Within PET-MAD-S 1.6 (machine-learned potential), Mg₂MoC₂F (P6̄m2, hexagonal) is found to have a unit cell volume of 72.03 Å³ and a number of formula units Z of 1.
intermetallic Mn₃CoPtNi₇ (Pmm2, orthorhombic) was studied in DFT (PBEsol), where its unit cell volume (12 atoms) equals 134.2 Å³.
Within r2SCAN meta-GGA, NdPdAs (P63/mmc) is found to have a unit cell volume of 128.8 Å³, a number of atoms in the cell of 6 and a volume per atom of 21.47 Å³.
Within r2SCAN meta-GGA, W2MoSi5C8 (R3m) is found to have a unit cell volume (hexagonal axes, Z = 3) of 543.0 Å³.
Ga4Al2P3As3 (P-4m2) was studied in DFT (PBEsol), where its unit cell volume (12 atoms) equals 257.2 Å³.
intermetallic La₃Mg₇In₄ (C2/m, monoclinic) was studied in r2SCAN+rVV10, where its unit cell volume equals 730.8 Å³ and its number of atoms in the cell equals 28.
Ti3SeO5 (P31m) was studied in r2SCAN+D3(BJ), where its unit cell volume (9 atoms) equals 133.4 Å³.
Within DFT (PBEsol), Sn8GePb7 (P-4) is found to have a unit cell volume of 588.6 Å³ and a number of formula units Z of 1.